First-principles data

According to r²SCAN, titanium tantalum carbide (Ti2TaC3) [No. 164] has a unit cell volume (6 atoms) of 62.94 Å³.

At the GGA-PBEsol level, As2BIn [No. 160] shows a unit cell volume (hexagonal axes) of 244.3 Å³ and a number of atoms in the cell of 12.

At the r²SCAN level, MgMnBi intermetallic [No. 11] shows a volume of the unit cell (Z = 2) of 135.7 Å³.

According to r²SCAN, hafnium copper germanide (Hf4CuGe) [No. 97] has a unit cell volume of 226.8 Å³ and a number of formula units Z of 2.

At the HSE level, AlCuMgS3Se2Zn2 [No. 20] shows a unit cell volume (40 atoms) of 849.2 Å³.

At the GGA-PBEsol level, W2Al intermetallic [No. 140] shows a cell volume V (12 atoms) of 181.4 Å³.

At the rMS-RPBEl level, TaMo2 intermetallic [No. 123] shows a unit cell volume of 97.34 Å³ and a number of formula units Z of 2.

At the HSE level, potassium copper oxide (KCuO) [No. 63] shows a unit cell volume (Z = 4) of 264.1 Å³ and a volume per atom of 22.01 Å³.

According to r²SCAN, ScTi2Mn intermetallic [No. 216] has a unit cell volume (Z = 4) of 295.7 Å³.

According to r2SCAN+U, CaO6Si2V [No. 15] has a unit cell volume of 452.4 Å³, a number of formula units Z of 4 and a volume per atom of 11.31 Å³.

At the GGA-PBEsol level, zinc telluride [No. 87] shows a volume of the unit cell (Z = 8) of 534.7 Å³.

At the LAK level, Hf3RuIn2 [P4/mmm] shows a conventional cell volume (6 atoms) of 126.0 Å³.

According to r²SCAN, hafnium titanium antimonide (HfTi2Sb) [No. 63] has a cell volume (Z = 4) of 314.1 Å³ and a volume per atom of 19.63 Å³.

According to r2SCAN+rVV10, bismuth gallium oxide (BiGaO2) [No. 4] has a unit cell volume of 735.4 Å³, a number of atoms in the cell of 48 and a volume per atom of 15.32 Å³.

At the MACE-MPA-0 (machine-learned potential) level, SiGe [Pmna] shows a unit-cell volume of 173.9 Å³ and a number of atoms in the cell of 8.

According to r²SCAN, LiPtF6 [R-3] has a conventional cell volume (hexagonal axes) of 276.0 Å³ and a number of atoms in the cell of 24.